First-principles data

According to PBEsol, harmonic, SrSmCoO4 (I4mm) has a vibrational entropy at 298 K (PBEsol) of 152.6 J/(mol K), a minimum phonon wavenumber over wave vectors that double the unit cell (DFT-PBEsol, negative when imaginary) of 62 cm⁻¹, an ω_max(Γ) (PBEsol, no NAC) of 636 cm⁻¹, an average phonon frequency (PBEsol) of 309 cm⁻¹, an E_ZPE from PBEsol phonons of 57.6 meV per atom and a ratio of upper to lower edge frequency of the lowest phonon band gap (PBEsol, 1 if no gap) of 1.06.
At the PBEsol, harmonic level, MgRu2Sb (Fm-3m) shows a vibrational entropy at 298 K (PBEsol) of 118.0 J/(mol K), a minimum phonon wavenumber over wave vectors that double the unit cell (DFT-PBEsol, negative when imaginary) of 108 cm⁻¹, an ω_max(Γ) (PBEsol, no NAC) of 312 cm⁻¹, an average phonon frequency (PBEsol) of 194 cm⁻¹, an E_ZPE from PBEsol phonons of 36.2 meV per atom and a ratio of upper to lower edge frequency of the lowest phonon band gap (PBEsol, 1 if no gap) of 1.43.
According to PBEsol, harmonic, AcSb (Fm-3m) has a vibrational entropy at 298 K (PBEsol) of 95.8 J/(mol K), a minimum phonon wavenumber over wave vectors that double the unit cell (DFT-PBEsol, negative when imaginary) of 48 cm⁻¹, an ω_max(Γ) (PBEsol, no NAC) of 103 cm⁻¹, an average phonon frequency (PBEsol) of 89 cm⁻¹, an E_ZPE from PBEsol phonons of 16.5 meV per atom and a ratio of upper to lower edge frequency of the lowest phonon band gap (PBEsol, 1 if no gap) of 1.
At the PBEsol, harmonic level, LiCe2HO3 (Immm) shows a vibrational entropy at 298 K (PBEsol) of 140.0 J/(mol K), a minimum phonon wavenumber over wave vectors that double the unit cell (DFT-PBEsol, negative when imaginary) of 79 cm⁻¹, an ω_max(Γ) (PBEsol, no NAC) of 1461 cm⁻¹, an average phonon frequency (PBEsol) of 395 cm⁻¹, an E_ZPE from PBEsol phonons of 73.4 meV per atom and a ratio of upper to lower edge frequency of the lowest phonon band gap (PBEsol, 1 if no gap) of 1.14.
At the PBEsol, harmonic level, NdZnSbO (P4/nmm) shows a vibrational entropy at 298 K (PBEsol) of 140.8 J/(mol K), a minimum phonon wavenumber over wave vectors that double the unit cell (DFT-PBEsol, negative when imaginary) of 16 cm⁻¹, an ω_max(Γ) (PBEsol, no NAC) of 442 cm⁻¹, an average phonon frequency (PBEsol) of 183 cm⁻¹, an E_ZPE from PBEsol phonons of 34.0 meV per atom and a ratio of upper to lower edge frequency of the lowest phonon band gap (PBEsol, 1 if no gap) of 1.43.
At the PBEsol, harmonic level, L21 SmAg2In shows a vibrational entropy at 298 K (PBEsol) of 188.0 J/(mol K), a minimum phonon wavenumber over wave vectors that double the unit cell (DFT-PBEsol, negative when imaginary) of 20 cm⁻¹, an ω_max(Γ) (PBEsol, no NAC) of 138 cm⁻¹, an average phonon frequency (PBEsol) of 94 cm⁻¹, an E_ZPE from PBEsol phonons of 17.6 meV per atom and a ratio of upper to lower edge frequency of the lowest phonon band gap (PBEsol, 1 if no gap) of 1.
According to PBEsol, harmonic, RaZnPF (P4/nmm) has a vibrational entropy at 298 K (PBEsol) of 141.2 J/(mol K), a minimum phonon wavenumber over wave vectors that double the unit cell (DFT-PBEsol, negative when imaginary) of 35 cm⁻¹, an ω_max(Γ) (PBEsol, no NAC) of 309 cm⁻¹, an average phonon frequency (PBEsol) of 164 cm⁻¹, an E_ZPE from PBEsol phonons of 30.4 meV per atom and a ratio of upper to lower edge frequency of the lowest phonon band gap (PBEsol, 1 if no gap) of 1.17.
According to PBEsol, harmonic, NdAu2Si2 (I4/mmm) has a vibrational entropy at 298 K (PBEsol) of 186.0 J/(mol K), a minimum phonon wavenumber over wave vectors that double the unit cell (DFT-PBEsol, negative when imaginary) of 52 cm⁻¹, an ω_max(Γ) (PBEsol, no NAC) of 445 cm⁻¹, an average phonon frequency (PBEsol) of 166 cm⁻¹, an E_ZPE from PBEsol phonons of 30.9 meV per atom and a ratio of upper to lower edge frequency of the lowest phonon band gap (PBEsol, 1 if no gap) of 1.73.